Calculated properties

Q: What does r2SCAN give for Mo3Ta3W2 (Pmmm)?
A: The nearest neighbours (Ta–Mo) is 2.76 Å, the nearest neighbours (W–Mo) is 2.76 Å and the nearest neighbours (Ta–W) is 2.77 Å.

Q: What does r2SCAN give for the neutral point defect V_{Mg} in BaMg4Sr (F-43m) (24-atom cell, from the pure elements)?
A: The defect formation energy is 1.0 eV.